Crystal; Symmetry; System; Theory; Density of electronic states g(E) within roughly 0.2 eV on either side of the Fermi level [states/eV per atom]; Total energy per atom referenced to zero strain [meV atom⁻¹]; Half-trace of the in-plane stress tensor (compression negative) [GPa]
intermetallic Nb₄Mo₃Ru; Pmmm; biaxially strained by +1% in the (001) plane; PBEsol; 0.599; 3.560; 3.543